Computed values

HSE06 + SOC run on triclinic BaSr₃Bi₄O₁₂ (P1), holes finished: thermopower S with 1e+18 carriers/cm³ at 300 K = 601 uV/K, thermopower S with 1e+19 carriers/cm³ at 300 K = 404 uV/K, thermopower S with 1e+20 carriers/cm³ at 300 K = 216 uV/K, thermopower S with 1e+21 carriers/cm³ at 300 K = 77 uV/K
r2SCAN+rVV10 run on trigonal KMgRhCl₆ (P312) finished: elastic constant C11 = 52.6 GPa, elastic constant C12 = 21.5 GPa, elastic constant C13 = 16.2 GPa, elastic constant C33 = 23.4 GPa, elastic constant C44 = 10.8 GPa, elastic constant C15 = 4.8 GPa
r2SCAN+rVV10 run on Ca4SiI4 (C2/m) finished: electron effective mass along b = 0.43 m₀, electron effective mass along a direction 11° from [100] = 0.55 m₀, electron effective mass at 11° from c* = 0.57 m₀
r2SCAN run on (01-18) rhombohedral CaYHf₂N₄ surface (R-3m) finished: work function Φ = 1.75 eV
r2SCAN+rVV10 run on LiPb(11-20) (R-3m) on a Zn₂SnO₄(010) (Imma) [spinel (110)] substrate (remark: this method failed a lab check: work of separation) finished: ideal work of separation (W_sep) = 2.10 J/m^2
r2SCAN run on BaPdSnSi2 (I4mm) (remark: metallic, and in good metals electrons carry most of the heat) finished: carrier thermal conductivity at 300 K according to the Wiedemann–Franz law = 37 W m⁻¹ K⁻¹, Pugh's ratio B/G = 1.90, longitudinal sound velocity = 4.52 km s⁻¹, transverse sound velocity = 2.51 km s⁻¹, average sound velocity = 2.80 km s⁻¹, θD = 295 K, amorphous limit of the lattice thermal conductivity = 0.67 W m⁻¹ K⁻¹
r2SCAN+rVV10 run on monoclinic Li₂Sr₂UTe₅ (C2/m) finished: E_above_hull = 39 meV per atom, cohesive energy (E_coh) = 4.01 eV/atom, volumetric mass density = 5.62 g/cm3, formation energy with SOC = -1.438 eV/atom
r2SCAN+U run on orthorhombic AgMnPdO₄ (Imma) finished: net magnetic moment μ = 0.00 μ_B/atom
r2SCAN run on Nb2V3W (R-3m) finished: DOS at the Fermi level (SOC included) = 0.37 per eV per atom, cohesive energy with SOC = 5.79 eV/atom
r2SCAN+U run on NiFe(PO4)2 (R3) finished: ⟨V_Bader⟩(Ni) = 9.3 Å3, ⟨V_Bader⟩(Fe) = 7.5 Å3, ⟨V_Bader⟩(P) = 2.8 Å3, ⟨V_Bader⟩(O) = 14.8 Å3
derived from G0W0 from HSE06 run on monoclinic Zn₂Al₂S₅ (P2₁) finished: one-shot GW bandgap correction ΔEg on top of HSE06 = 0.75 eV
r2SCAN run on Gd0.625Sc0.375AlO3 (Pnma), random alloy finished: E_f = -3.55 eV/atom
r2SCAN+rVV10 run on monoclinic Cu₂(OH)₃Cl (P2₁/m) (remark: without LO-TO splitting) finished: highest phonon wavenumber at q = 0 (without LO–TO splitting) = 3614 cm-1
PBEsol run on cubic GeP₂ (Pa-3), at 8 GPa (remark: without LO-TO splitting) finished: highest phonon wavenumber at q = 0 (without LO–TO splitting) = 495 cm-1
TASK run on orthorhombic CH₃GeNO (Pnma), at 2 GPa finished: calculated direct band gap = 6.810 eV
HSE06 run on beta-Ga₂O₃ (C2/m), complex of gallium-site beryllium and oxygen-site chlorine (Be_Ga–Cl_O) (remark: shallow levels aren't counted) finished: highest stable charge state = 2 e, lowest stable charge state q_min = 0 e